DFT results

According to HSE06 + SOC, holes in CuScSeS [C2/m] has a thermoelectric power at 300 K and a carrier density of 1e+18 cm⁻³ of 394 μV K⁻¹, a thermoelectric power at 300 K and a carrier density of 1e+19 cm⁻³ of 207 μV K⁻¹, a thermoelectric power at 300 K and a carrier density of 1e+20 cm⁻³ of 83 μV K⁻¹ and a thermoelectric power at 300 K and a carrier density of 1e+21 cm⁻³ of 53 μV K⁻¹. According to r²SCAN, Pu<sub>2</sub>Ti<sub>2</sub>O<sub>5</sub>S<sub>2</sub> [I4/mmm] has a saturation magnetization of 0.69 T and a Fermi-level spin polarization of 91 %. At the r²SCAN level, Cs<sub>2</sub>NaPO<sub>4</sub> [P2<sub>1</sub>/m] shows a ΔE(VB1–VB2) of 0.00 eV. At the r²SCAN level, neutral Ga<sub>P</sub> (site 6 of 8) in In<sub>4</sub>Ga<sub>3</sub>AlP<sub>8</sub> [Pm] (32 atoms/cell) shows a mean outward relaxation of the nearest neighbours around the defect of 0.086 Å and a maximum atomic displacement in the host lattice of 0.140 Å.